Computed values

- Y2W2Si2C (C2/m): DFT (r2SCAN) energy above the convex hull 0.0 meV atom⁻¹, cohesive energy per atom 6.48 eV/atom, DOS(EF) 0.25 per eV per atom, bare linear specific-heat coefficient γb 4.13 mJ/(mol K²), calculated density 8.29 g/cm3, formation energy with SOC -0.600 eV/atom
- beta-PbLi: DFT (r2SCAN) energy above the convex hull 0.0 meV atom⁻¹, cohesive energy per atom 2.52 eV/atom, DOS(EF) 0.32 per eV per atom, bare linear specific-heat coefficient γb 1.52 mJ/(mol K²), calculated density 8.01 g/cm3, formation energy with SOC -0.337 eV/atom [experimental value: formation enthalpy -61.2 kJ/mol (β-brass type, 298 K)]